[r2SCAN+rVV10] TaSeCl in P21/m, #11: nearest neighbours (Ta–Se) = 2.56 Å, nearest neighbours (Ta–Cl) = 2.57 Å